Computed values

Y12Cu5Sn in Immm was studied in DFT (r2SCAN), where its energy above hull (E_hull) equals 17 meV per atom, its crystal binding energy relative to isolated atoms equals 4.26 eV per atom, its N(E_F) equals 0.72 per eV per atom, its unrenormalised electronic heat capacity coefficient equals 30.4 mJ/(mol K²), its theoretical density equals 5.34 g/cm³ and its formation enthalpy with spin-orbit coupling equals -0.246 eV per atom.